{"compound": "Be2GeS4", "space_group": "I-42m", "method": "r2SCAN+rVV10", "magnetic moment per formula unit [μB]": 0.00}
{"compound": "rhombohedral Ti₃As₂S₆", "space_group": "R3̄m", "method": "r2SCAN+rVV10", "magnetic moment per formula unit [μB]": 0.00}
{"compound": "Os3As4Te2", "space_group": "P21/c", "method": "r2SCAN+rVV10", "magnetic moment per formula unit [μB]": 0.00}
{"compound": "tetragonal Sc₂PdAl₈", "space_group": "P4/mmm", "method": "DFT (LDA)", "magnetic moment per formula unit [μB]": 0.00}
{"compound": "BaDyFe4O7", "space_group": "C2", "method": "r2SCAN+U", "remark": "4f moments left out", "magnetic moment per formula unit [μB]": 0.00}
{"compound": "wurtzite magnesium selenide", "space_group": "P6₃mc", "method": "DFT-r2SCAN", "magnetic moment per formula unit [μB]": 0.00}
{"compound": "orthorhombic SrPdAs₂", "space_group": "Pmmm", "method": "r2SCAN+rVV10", "magnetic moment per formula unit [μB]": 0.00}
{"compound": "monoclinic PbTi₉O₂₀", "space_group": "C2/m", "method": "DFT-r2SCAN", "magnetic moment per formula unit [μB]": 0.00}
{"compound": "Ca2Al3As3S2", "space_group": "Pmn21", "method": "DFT-r2SCAN", "magnetic moment per formula unit [μB]": 0.00}
{"compound": "Ag2TaSbO6", "space_group": "Pmn21", "method": "r2SCAN+rVV10", "magnetic moment per formula unit [μB]": 0.00}
{"compound": "tetragonal LiAgF₄", "space_group": "I4/mcm", "method": "DFT-r2SCAN", "magnetic moment per formula unit [μB]": 0.00}
{"compound": "L10 CoPt", "method": "DFT-PBE", "magnetic moment per formula unit [μB]": 2.22}